Computed values

LaNi2Ga in P63/mmc / HSE / formation energy: -0.53 eV per atom
KNa3Np2S6 in C2/m, No. 12 / r²SCAN / formation energy: -1.69 eV per atom
Y4Ni3Ga16 in P4/mmm, No. 123 / r²SCAN / formation energy: -0.54 eV per atom
HfSbSe4 in C2/m, No. 12, non-spin-polarized / r²SCAN+rVV10 / formation energy: -0.86 eV per atom
Sr8CuIn2 in C2/m / r²SCAN / formation energy: -0.20 eV per atom
manganese thiophosphate (MnPS3) in C2/m, No. 12 / LAK / formation energy: -0.70 eV per atom
Sr3Ni2P3 in Cmcm / r²SCAN / formation energy: -0.94 eV per atom
C10H20Cl2CuN4O10 in P-1, No. 2 / r²SCAN+rVV10 / formation energy: -0.62 eV per atom
AcCrUO6 in P-31c, No. 163 / r²SCAN+U / formation energy: -3.20 eV per atom
calcium tellurate (CaTeO4) in P2/c, No. 13 / r²SCAN / formation energy: -1.93 eV per atom
Zr2Te3 in R-3c / r²SCAN+rVV10 / formation energy: -1.01 eV per atom
WMn2Pd9 in P4/mmm / r²SCAN / formation energy: -0.26 eV per atom